DFT results

Q: What does PBE+D3(BJ) give for an atomically thin sheet of TaSnS3Se in Pm, monoclinic (1L nanosheet)?
A: The cleaving energy is 0.39 J m⁻².